Computed values

Compound  Symmetry  Method  Remark  Result
U2CrRb2S6  C2/m  r2SCAN+rVV10  -  cell volume V 616.2 Å³; number of formula units Z 2
cubic perovskite ZnCsF3  -  HSE06  -  cell volume (5 atoms) 76.47 Å³
GaTlMg2I8  Cmmm  SevenNet-0 (machine-learned potential)  doubtful: it relaxed to a cell whose proportions differ from the given one's by over 8%  unit cell volume 977.2 Å³; number of atoms in the cell 24
rock-salt ZrC  -  optB86b-vdW  -  unit cell volume (8 atoms) 103.5 Å³
Rb2XeF8  Imm2  r2SCAN  -  unit cell volume 384.8 Å³; number of formula units Z 2; volume per atom 17.49 Å³
AlB7P8  Pmm2  rev-vdW-DF2  -  unit cell volume 269.7 Å³; number of atoms in the cell 16
TiSiC2  P3m1  TPSS  -  conventional cell volume 46.98 Å³; number of formula units Z 1
Sr3Th2PuN6  C2/m  r2SCAN  -  cell volume 425.5 Å³; number of atoms in the cell 24
beta-Ti  -  PBEsol  -  conventional cell volume (2 atoms) 33.17 Å³
Al4P3Sb  P3m1  MACE-MPA-0 (machine-learned potential)  -  cell volume V 181.8 Å³; number of formula units Z 1; volume per atom 22.72 Å³
Hf2TiS6  Immm  PBE  -  volume of the unit cell 347.3 Å³; number of formula units Z 2
CuIr2Ba  R3m  HSE06  -  unit cell volume (hexagonal axes, Z = 3) 270.5 Å³